Calculated properties

Q: What does DFT-r2SCAN give for F3 Na1 Pb1 (P63)?
A: The unit cell volume (10 atoms) is 164.2 Å³ and the volume per atom is 16.42 Å³.